Computed values

orthorhombic SrCa3Sn2O8 [#38] by RPA@r²SCAN -> formation energy per atom -2.64 eV/atom